First-principles data

Ni3CuO4 (space group #65) by harmonic phonons (r²SCAN+U, with PBEsol+U's Born charges) → ratio of upper to lower edge of the lowest phonon band gap (r2SCAN+U, 1 if no gap) 1, r2SCAN+U ZPE 58.3 meV per atom, lattice vibrational entropy at 298 K from r²SCAN+U harmonic phonons 157.6 J/(mol K), harmonic isochoric heat capacity at 298 K from r2SCAN with a Hubbard U correction 162.4 J/(mol K), harmonic C_V per unit volume at 298 K from r2SCAN with a Hubbard U correction 3.64 MJ/(m³·K)
CoCu6O8Cl (space group #225), element: Co by r²SCAN+U, harmonic → ratio of upper to lower edge of the lowest phonon band gap (r2SCAN+U, 1 if no gap) 1, r2SCAN+U ZPE 62.3 meV per atom, lattice vibrational entropy at 298 K from r²SCAN+U harmonic phonons 328 J/(mol K), Co-projected mean phonon frequency from r2SCAN+U 193 cm^-1, average force constant of cobalt (r²SCAN+U) 139 N/m, square root of the one-axis MSD of cobalt atoms at 0 K calculated with r²SCAN+U 0.0405 Å
VTaO5 (space group #14), element: V by r²SCAN+U, harmonic → ratio of upper to lower edge of the lowest phonon band gap (r2SCAN+U, 1 if no gap) 1.42, r2SCAN+U ZPE 72.0 meV per atom, lattice vibrational entropy at 298 K from r²SCAN+U harmonic phonons 144.2 J/(mol K), V-projected mean phonon frequency from r2SCAN+U 442 cm^-1, average force constant of vanadium (r²SCAN+U) 789 N/m, square root of the one-axis MSD of vanadium atoms at 0 K calculated with r²SCAN+U 0.036 Å
beta-TiLi2O3 (space group #15) by r²SCAN+U, harmonic → ratio of upper to lower edge of the lowest phonon band gap (r2SCAN+U, 1 if no gap) 1, r2SCAN+U ZPE 72.0 meV per atom, lattice vibrational entropy at 298 K from r²SCAN+U harmonic phonons 92.4 J/(mol K), harmonic C_V per unit volume at 298 K from r2SCAN with a Hubbard U correction 3.49 MJ/(m³·K); vs experimental value: standard entropy = 21.93 cal/(mol K) (298 K)
VNbO4 (space group #14) by harmonic phonons (r²SCAN+U, with PBEsol+U's Born charges) → ratio of upper to lower edge of the lowest phonon band gap (r2SCAN+U, 1 if no gap) 1, r2SCAN+U ZPE 69.8 meV per atom, lattice vibrational entropy at 298 K from r²SCAN+U harmonic phonons 100.2 J/(mol K), harmonic isochoric heat capacity at 298 K from r2SCAN with a Hubbard U correction 112.8 J/(mol K)
BaV3O8 (space group P21/m) by harmonic phonons (r²SCAN+U, with PBEsol+U's Born charges) → ratio of upper to lower edge of the lowest phonon band gap (r2SCAN+U, 1 if no gap) 1.04, r2SCAN+U ZPE 71.4 meV per atom, lattice vibrational entropy at 298 K from r²SCAN+U harmonic phonons 258 J/(mol K), harmonic isochoric heat capacity at 298 K from r2SCAN with a Hubbard U correction 222 J/(mol K)
Ba3Mn2O8 (space group R-3m) by harmonic phonons (r²SCAN+U, with PBEsol+U's Born charges) → ratio of upper to lower edge of the lowest phonon band gap (r2SCAN+U, 1 if no gap) 1.39, r2SCAN+U ZPE 59.0 meV per atom, lattice vibrational entropy at 298 K from r²SCAN+U harmonic phonons 341 J/(mol K), harmonic isochoric heat capacity at 298 K from r2SCAN with a Hubbard U correction 257 J/(mol K)
KCoMn2O6 (space group P-31m), element: K by harmonic phonons (r²SCAN+U, with PBEsol+U's Born charges) → ratio of upper to lower edge of the lowest phonon band gap (r2SCAN+U, 1 if no gap) 1.06, r2SCAN+U ZPE 77.5 meV per atom, lattice vibrational entropy at 298 K from r²SCAN+U harmonic phonons 158 J/(mol K), harmonic isochoric heat capacity at 298 K from r2SCAN with a Hubbard U correction 176 J/(mol K), K-projected mean phonon frequency from r2SCAN+U 113 cm^-1, average force constant of potassium (r²SCAN+U) 35 N/m
Cu2InO4 (space group I41/a) by harmonic phonons (r²SCAN+U, with PBEsol+U's Born charges) → ratio of upper to lower edge of the lowest phonon band gap (r2SCAN+U, 1 if no gap) 1, r2SCAN+U ZPE 65.9 meV per atom, lattice vibrational entropy at 298 K from r²SCAN+U harmonic phonons 133.0 J/(mol K), harmonic isochoric heat capacity at 298 K from r2SCAN with a Hubbard U correction 133.7 J/(mol K)
Ni2La3O7 (space group #11), element: O by r²SCAN+U, harmonic → ratio of upper to lower edge of the lowest phonon band gap (r2SCAN+U, 1 if no gap) 1, r2SCAN+U ZPE 53.2 meV per atom, lattice vibrational entropy at 298 K from r²SCAN+U harmonic phonons 284 J/(mol K), O-projected average phonon frequency ω_avg (r²SCAN+U) 356 cm^-1, average force constant of oxygen (r²SCAN+U) 140 N/m, square root of the one-axis MSD of oxygen atoms at 0 K calculated with r²SCAN+U 0.0618 Å
Ni4(PO4)3 (space group P21/c) by r²SCAN+U, harmonic → ratio of upper to lower edge of the lowest phonon band gap (r2SCAN+U, 1 if no gap) 1.04, r2SCAN+U ZPE 86.7 meV per atom, lattice vibrational entropy at 298 K from r²SCAN+U harmonic phonons 298 J/(mol K), harmonic C_V per unit volume at 298 K from r2SCAN with a Hubbard U correction 2.598 MJ/(m³·K)
Ca6MnScB6O18 (space group #2) by harmonic phonons (r²SCAN+U, with PBEsol+U's Born charges) → ratio of upper to lower edge of the lowest phonon band gap (r2SCAN+U, 1 if no gap) 1.22, r2SCAN+U ZPE 91.1 meV per atom, lattice vibrational entropy at 298 K from r²SCAN+U harmonic phonons 554 J/(mol K), harmonic isochoric heat capacity at 298 K from r2SCAN with a Hubbard U correction 531 J/(mol K)